Simulation summary

At the r2SCAN level, YPtP (space group P63/mmc, no. 194) shows an energy above hull (E_hull) of 9 meV per atom, a cohesive energy (E_coh) of 5.90 eV atom⁻¹, an electronic DOS g(EF) of 0.42 per eV per atom, a bare Sommerfeld coefficient of 2.97 mJ/(mol K²), a ρ of 9.17 g/cm^3 and a formation energy E_f calculated with spin–orbit coupling (SOC) of -1.497 eV atom⁻¹.